Calculated properties

According to DFT (r2SCAN), PdAsO4 in Cm has a cell volume V of 264.0 Å³ and a number of atoms in the cell of 24.